We ran GW (G₀W₀@r²SCAN) on BaAg2Hg2O4 (P4/nbm) and found that its quasiparticle weight at valence top is 0.74 and its quasiparticle weight at conduction bottom is 0.81.